Task: estimate the DFT-PBEsol result for CaLaNiCu (Amm2).
Answer: density of states within about 0.2 eV of the Fermi level 0.739 states/eV per atom and mean Fermi velocity 3.521 10⁵ m/s

Task: estimate the DFT-PBEsol result for HfTi2S4Se2 (P-3m1).
Answer: density of states within about 0.2 eV of the Fermi level 0.190 states/eV per atom

Task: estimate the DFT (LDA) result for AuAg4In (P3m1) (remark: doubtful).
Answer: density of states within about 0.2 eV of the Fermi level 0.271 states/eV per atom

Q: What does DFT-r2SCAN give for Nb3Mo3IrAl (R3) (remark: doubtful: the average over energy may be far from the value at the Fermi level itself, and can even change the other way)?
A: The density of states within about 0.2 eV of the Fermi level is 1.104 states/eV per atom.

Q: What does HISS give for L12 Ni3Pd (Pm-3m)?
A: The density of states within about 0.2 eV of the Fermi level is 0.302 states/eV per atom, the spin polarisation near the Fermi level is -8.90 %, the shear modulus (Hill average) is 50.01 GPa, the Young's modulus (Hill average) is 132.6 GPa, the elastic constant C11 is 156.7 GPa and the elastic constant C12 is 112.2 GPa.

Q: What does DFT-HSE06 give for HoCo3Cu2 (P6/mmm)?
A: The density of states within about 0.2 eV of the Fermi level is 0.230 states/eV per atom, the spin polarisation near the Fermi level is 23.82 % and the largest spin moment on one atom is 3.866 μB.

Task: estimate the optB88-vdW result for Sr2Si3Al5 (P-4m2) (in the Sr2Ga3Al5 lattice) (remark: doubtful).
Answer: density of states within about 0.2 eV of the Fermi level 0.385 states/eV per atom

Task: estimate the DFT-r2SCAN result for CeAg2Ga (Fm-3m).
Answer: density of states within about 0.2 eV of the Fermi level 0.621 states/eV per atom, mean Fermi velocity 3.613 10⁵ m/s, spin polarisation near the Fermi level 41.55 %, shear modulus (Hill average) 6.94 GPa, Young's modulus (Hill average) 20.19 GPa and elastic constant C11 90.35 GPa

Q: What does DFT-PBEsol give for Nb4ZnSnC2 (11-20) (P-6m2) (4.8 Å thick)?
A: The density of states within about 0.2 eV of the Fermi level is 0.576 states/eV per atom.

Task: estimate the DFT-PBEsol result for Pt2Te (P6_3/mmc).
Answer: density of states within about 0.2 eV of the Fermi level 0.468 states/eV per atom, shear modulus (Hill average) 44.88 GPa, Young's modulus (Hill average) 123.9 GPa, elastic constant C11 216.2 GPa, elastic constant C12 147.4 GPa and elastic constant C13 147.6 GPa

Q: What does SG4 give for CaInSn (P6_3/mmc)?
A: The density of states within about 0.2 eV of the Fermi level is 0.365 states/eV per atom.

Q: What does optB86b-vdW give for In2Sn (C2/m) (remark: doubtful)?
A: The density of states within about 0.2 eV of the Fermi level is 0.444 states/eV per atom.

Q: What does DFT-PBEsol give for La4GaSnGe4 (P4/m) (remark: doubtful)?
A: The density of states within about 0.2 eV of the Fermi level is 0.464 states/eV per atom.

Q: What does DFT-r2SCAN give for A15 V3Au?
A: The density of states within about 0.2 eV of the Fermi level is 1.600 states/eV per atom.

Q: What does DFT-HSE06 give for RuCu2 (P-3m1) (in the NiCu2 lattice)?
A: The density of states within about 0.2 eV of the Fermi level is 0.436 states/eV per atom and the mean Fermi velocity is 7.445 10⁵ m/s.

Task: estimate the DFT-HSE06 result for Al3P2Sb (Immm) (in the Al3As2Sb lattice).
Answer: density of states within about 0.2 eV of the Fermi level 0.199 states/eV per atom

Task: estimate the DFT-HSE06 result for InGaPSb (P3m1) (-3% biaxial strain in the (0001) plane).
Answer: density of states within about 0.2 eV of the Fermi level 0.098 states/eV per atom

Task: estimate the DFT-PBEsol result for LaRh2B2N (I4/mmm).
Answer: density of states within about 0.2 eV of the Fermi level 0.176 states/eV per atom, shear modulus (Hill average) 88.95 GPa, Young's modulus (Hill average) 234.8 GPa, elastic constant C11 311.8 GPa, elastic constant C12 170.2 GPa and elastic constant C13 160.2 GPa

Task: estimate the DFT-PBEsol result for MoPt2Ag (P4/mmm).
Answer: density of states within about 0.2 eV of the Fermi level 0.546 states/eV per atom, mean Fermi velocity 5.519 10⁵ m/s, shear modulus (Hill average) 96.81 GPa, Young's modulus (Hill average) 253.9 GPa, elastic constant C11 411.6 GPa and elastic constant C12 105.3 GPa

Q: What does DFT (LDA) give for K2VBr3F (Immm) (in the K2VCl3F lattice)?
A: The density of states within about 0.2 eV of the Fermi level is 0.277 states/eV per atom, the spin polarisation near the Fermi level is 100 % and the largest spin moment on one atom is 2.969 μB.

Q: What does TM give for Ti3SSe3Te2 (P3m1) (on the lattice of Hf3SSe3Te2) (remark: doubtful: the average over energy may be far from the value at the Fermi level itself, and can even change the other way)?
A: The density of states within about 0.2 eV of the Fermi level is 0.462 states/eV per atom.

Q: What does WC give for Cr3N (P6_322)?
A: The density of states within about 0.2 eV of the Fermi level is 0.956 states/eV per atom.

Q: What does MS-B86bl give for SrAg5In (I-4m2)?
A: The density of states within about 0.2 eV of the Fermi level is 0.366 states/eV per atom.

Q: What does DFT-PBEsol give for BaAs2 (P21/m)?
A: The density of states within about 0.2 eV of the Fermi level is 0.169 states/eV per atom, the shear modulus (Hill average) is 18.17 GPa, the Young's modulus (Hill average) is 47.26 GPa, the Poisson's ratio (Hill average) is 0.300, the longitudinal speed of sound in a polycrystal is 3.328 km/s and the transverse speed of sound in a polycrystal is 1.779 km/s.

Task: estimate the DFT-r2SCAN result for W2Mo (Cmcm) ((001) biaxial strain, ε = +0.8%).
Answer: density of states within about 0.2 eV of the Fermi level 0.450 states/eV per atom, energy relative to the unstrained cell 3.333 meV/atom and mean in-plane stress, positive in tension 3.993 GPa

Task: estimate the WC result for the (001) surface of Sc2Ti2Sn2N (I4/mmm) (14.7 Å film).
Answer: density of states within about 0.2 eV of the Fermi level 0.724 states/eV per atom

Task: estimate the DFT-r2SCAN result for Ca2NiZn2 (Immm).
Answer: density of states within about 0.2 eV of the Fermi level 0.644 states/eV per atom

Task: estimate the DFT-PBEsol result for Ti3Pd5 (P4/mmm).
Answer: density of states within about 0.2 eV of the Fermi level 0.667 states/eV per atom

Task: estimate the DFT-HSE06 result for CaCo2Si2 (I4/mmm) ((001) biaxial strain, ε = +2.4%).
Answer: density of states within about 0.2 eV of the Fermi level 0.227 states/eV per atom, energy relative to the unstrained cell 14.62 meV/atom and mean in-plane stress, positive in tension 6.445 GPa

Task: estimate the LAK result for AgSnBi2Te4 (P2/m).
Answer: density of states within about 0.2 eV of the Fermi level 0.599 states/eV per atom

Q: What does r²SCAN+SOC give for BaCuSn (P4/nmm) (on the lattice of CaCuSn) (remark: doubtful)?
A: The density of states within about 0.2 eV of the Fermi level is 0.469 states/eV per atom.

Task: estimate the DFT-PBEsol result for Sr2PtZn (P2_1/m).
Answer: density of states within about 0.2 eV of the Fermi level 0.535 states/eV per atom